Computed values

Calculations on AlCeCo2Ni2 (space group Cmmm, no. 65) with r2SCAN yield a unit cell volume (Z = 2) of 168.2 Å³ and a volume per atom of 14.02 Å³.

Calculations on Cs2CuHS2 (space group P2_1/m, no. 11) with r²SCAN+rVV10 yield a unit cell volume (12 atoms) of 351.4 Å³.

Calculations on CsFeMo2O8 (space group P-3m1, no. 164) with r2SCAN yield a unit cell volume of 227.0 Å³ and a number of atoms in the cell of 12.

With r2SCAN, we obtain for N35Ti28Zn (space group I4/m, no. 87) a unit cell volume (128 atoms) of 1289 Å³.

Calculations on Ag4BNi2Ti2 (space group I4/mmm, no. 139) with PBEsol yield a unit cell volume (Z = 2) of 259.2 Å³ and a volume per atom of 14.40 Å³.

Calculations on CuRu2Ti3 (space group P4/mmm, no. 123) with r2SCAN yield a unit cell volume (Z = 1) of 86.21 Å³.

Calculations on Cs2NbO6Ta (space group R3m, no. 160) with PBEsol yield a unit cell volume (hexagonal axes) of 436.1 Å³ and a number of atoms in the cell of 30.

With PBEsol, we obtain for Ca2Rh (space group I4/mcm, no. 140) a unit cell volume (12 atoms) of 296.6 Å³.

With MS2, we obtain for NbTiN2 (space group P-6m2) a unit cell volume of 41.01 Å³ and a number of formula units Z of 1.

With PET-OMat-S (machine-learned potential), we obtain for ZnHgSeTe (space group P3m1) a unit cell volume of 120.5 Å³ and a number of formula units Z of 1.

With MACE-MPA-0+D3(BJ) (machine-learned potential), we obtain for cubic perovskite YAlO3 (space group Pm-3m) a unit cell volume (Z = 1) of 50.04 Å³ and a volume per atom of 10.01 Å³.

Calculations on NiAs-type platinum monobismuthide with LDA yield a unit cell volume (4 atoms) of 89.77 Å³.